Calculated properties

crystal & symmetry & method & result \\
\hline
cubic perovskite TiEuO$_3$ & - & vdW-DF2 & volume of the unit cell (Z = 1) 63.40 Å³ \\
Fe$_2$PbSe$_4$ & I4/m & r2SCAN+rVV10 & volume of the unit cell (14 atoms) 344.3 Å³ \\
3C-SiC & F-43m & vdW-DF-C09 & volume of the unit cell (Z = 4) 84.63 Å³ \\
Zr$_3$ScO & Pm$\bar{3}$m & PET-OMAD-S (machine-learned potential) & volume of the unit cell 90.87 Å³; number of atoms in the cell 5 \\